simple cubic arsenic was studied in revPBE, where its unit cell volume (1 atom) equals 20.91 Å³. YSiTe$_3$ (R-3) was studied in r²SCAN, where its volume of the unit cell (hexagonal axes) equals 1046 Å³ and its number of formula units Z equals 6. Within GGA-PBEsol, Ba$_3$BrCl$_5$ (Amm2) is found to have a unit cell volume of 524.3 Å³ and a number of atoms in the cell of 18. ScAlN$_2$ (P4/mmm) was studied in PET-MAD-S 1.6+D3(BJ) (machine-learned potential), where its volume of the unit cell equals 39.33 Å³ and its number of atoms in the cell equals 4. Within HSE, Cs$_3$Ag$_3$As$_2$ (R-3m) is found to have a unit cell volume (hexagonal axes, 24 atoms) of 817.2 Å³. Sc$_5$SbP$_4$ (Immm) was studied in HSE, where its unit cell volume (20 atoms) equals 399.1 Å³. Within MACE-MPA-0 (machine-learned potential), CaNi2AlSi (I-4m2) is found to have a cell volume V of 161.3 Å³ and a number of formula units Z of 2. Within PBE0, orthorhombic barium dihydride is found to have a volume of the unit cell of 221.3 Å³ and a number of formula units Z of 4. Hf2ZnN (P63/mmc) was studied in GGA-PBEsol, where its unit cell volume equals 122.1 Å³ and its number of formula units Z equals 2. Sr$_2$MoO$_4$ (I4/mmm) was studied in HSE, where its conventional cell volume equals 792.4 Å³, its number of formula units Z equals 8 and its volume per atom equals 14.15 Å³. Within r²SCAN, MgCu$_2$SiTe$_3$S (Pc) is found to have a conventional cell volume (16 atoms) of 403.3 Å³. Hf$_2$TiSe$_6$ (C2/m) was studied in r2SCAN+rVV10, where its unit cell volume equals 447.6 Å³ and its number of atoms in the cell equals 18.